The (10-11) surface of Ag3Te [P63/mmc] (10.6 Å film) was studied in DFT (PBEsol), where its electron work function equals 4.55 eV. GST124 (GeSb2Te4) [R3m] was studied in r²SCAN with spin–orbit coupling (remark: The undoped crystal's own electrons and holes change the coefficient by 10 μV/K or more up to 10¹⁹ per cm³ at 300 K, up to 10²⁰ at 600 K and up to 10²⁰ at 900 K, and the second set's often at heavier doping and lower temperature too. Those values hang on the overlap, and on giving electrons and holes the same relaxation time. r2SCAN can close a real gap. HSE06 gives these bands no gap), where its Seebeck coefficient at zero doping and 300 K with 1/τ(E) ∝ DOS(E) equals -16 μV/K, its Seebeck coefficient at zero doping and 600 K with 1/τ(E) ∝ DOS(E) equals -13 μV/K and its Seebeck coefficient at zero doping and 900 K with 1/τ(E) ∝ DOS(E) equals -2 μV/K. CuSe2 [Pa-3] was studied in DFT (r2SCAN), where its interband contribution to ε2 at 0.5 eV equals 37, its interband contribution to ε2 at 0.75 eV equals 21, its interband contribution to ε2 at 1 eV equals 11, its interband contribution to ε2 at 1.25 eV equals 6.9, its interband contribution to ε2 at 1.5 eV equals 4.5 and its interband contribution to ε2 at 2 eV equals 4.3. CaAgSF [P4/nmm] was studied in DFT (r2SCAN), where its incompressibility equals 72 GPa. Within DFT (r2SCAN), B3AsO6 [C2/c] is found to have a mh* (14° from a*) of 1.1 m₀, a hole effective mass at 14 degrees from the crystallographic c direction of 2.9 m₀ and a hole effective mass along b of 15 m₀. Sr8AuGa2 [Cm] was studied in DFT (r2SCAN), where its ⟨V_Bader⟩(Sr) equals 33.1 Å^3, its ⟨V_Bader⟩(Au) equals 62.2 Å^3 and its ⟨V_Bader⟩(Ga) equals 67.5 Å^3. Within DFT-LDA, HfTeSe2S2 [P-1] is found to have a calculated band gap Eg of 0.58 eV. Holes in Cu2HgSiTe2Se2 [C2] was studied in r²SCAN with spin–orbit coupling (remark: The undoped crystal's own electrons and holes change the coefficient by 10 μV/K or more up to 10¹⁹ per cm³ at 600 K and up to 10²⁰ at 900 K, and the second set's often at heavier doping and lower temperature too. Those values, of which some even have their sign reversed, hang on the gap, and on giving electrons and holes the same relaxation time. r2SCAN usually makes a gap too narrow. HSE06 gives these bands a gap of 0.76 eV), where its S at carrier concentration 1e+18 cm⁻³ and T = 300 K equals 360 μV/K, its S at carrier concentration 1e+19 cm⁻³ and T = 300 K equals 193 μV/K, its S at carrier concentration 1e+20 cm⁻³ and T = 300 K equals 91 μV/K and its S at carrier concentration 1e+21 cm⁻³ and T = 300 K equals 51 μV/K. C7H8MnO7 [P3221] was studied in r²SCAN+rVV10, where its energy above the convex hull equals 163 meV per atom, its cohesive energy equals 4.96 eV per atom and its crystallographic density Dx equals 1.71 g/cm^3. KLiTl2O2 [Cm] was studied in MACE-MPA-0 (machine-learned potential) (remark: without LO-TO splitting), where its highest-frequency Γ mode without LO–TO splitting equals 427 1/cm. Ba2BiHfO6 [I4/m] was studied in DFT (r2SCAN), where its density of states at the Fermi level with spin-orbit coupling equals 0.25 per eV per atom. K2Sr(CO3)2 [R-3m] was studied in r²SCAN+rVV10, where its crystallographic density Dx equals 2.96 g/cm^3, its ΔE vs. competing phases equals 16 meV per atom and its cohesive energy equals 5.49 eV per atom. Sr2Cu3Si5 [Ibam] was studied in DFT (r2SCAN), where its Sr 4d partial density of states at the Fermi level per eV per Sr atom equals 0.18, its Cu 3d partial density of states at the Fermi level per eV per Cu atom equals 0.076 and its Si 3p partial density of states at the Fermi level per eV per Si atom equals 0.24. Within r²SCAN+rVV10 and r²SCAN, Ca3Se2S [P-3m1] is found to have an effective longitudinal optical phonon frequency of 37 meV. Within PBEsol+DMFT, IrNi3Ag4 [R3m] is found to have a largest local d moment surviving at long times in the paramagnet of 0.504 μ_B, a max. d-shell μ_inst of 1.033 μ_B and an effective mass enhancement of 2.407. non-crystalline Co42Fe23Si14B21 was studied in DFT (r2SCAN) (remark: a learned potential made the glass), where its mass density ρm equals 7.29 g/cm^3. ScZrAl [P4/nmm] was studied in DFT (r2SCAN), where its hyperbolic spectral bandwidth Δ(ħω) equals 0.00 eV and its average imaginary part of the interband relative permittivity (800–2500 nm) equals 41. In4GaAs4Sb [R3m] was studied in DFT (r2SCAN), where its lowest optical phonon frequency at Γ (imaginary shown as negative) equals 31.61 1/cm. Within r²SCAN+rVV10 and r²SCAN, MgPSeS2 [C2/m] is found to have an effective longitudinal optical phonon frequency of 41 meV. InGa7(BF4)8 [I-42m] was studied in DFT (r2SCAN), where its crystallographic density Dx equals 2.87 g/cm^3, its ΔE vs. competing phases equals 30 meV per atom and its cohesive energy equals 4.67 eV per atom. 85Ta2O5·15La2O3 glass was studied in r²SCAN+rVV10 (remark: a learned potential made the glass; this method failed its lab check; its conductivities tend to be low), where its thermal conductivity (Allen-Feldman, 100 K) equals 0.349 W/m-K, its thermal conductivity (Allen-Feldman, 150 K) equals 0.460 W/m-K, its thermal conductivity (Allen-Feldman, 200 K) equals 0.540 W/m-K, its thermal conductivity (Allen-Feldman, 250 K) equals 0.599 W/m-K, its thermal conductivity (Allen-Feldman, 400 K) equals 0.701 W/m-K and its thermal conductivity (Allen-Feldman, 500 K) equals 0.735 W/m-K. Within r²SCAN+rVV10, NiCrF6 [R-3] is found to have a magnetization M of 0.00 Bohr magnetons per atom. Within r²SCAN+rVV10, bis(thiourea) cadmium thiocyanate (Cd(CH4N2S)2(SCN)2) [P-1] is found to have an electron effective mass in a direction tilted 3 degrees from the c axis of 1.5 m₀, an electron effective mass me* at 30° to [1−10] of 2.3 m₀ and an electron effective mass me* at 12° to [110] of 12 m₀. Within DFT (r2SCAN), a (001) slab of AgTe5 [Cmcm] is found to have a surface energy γ of 0.12 J m⁻².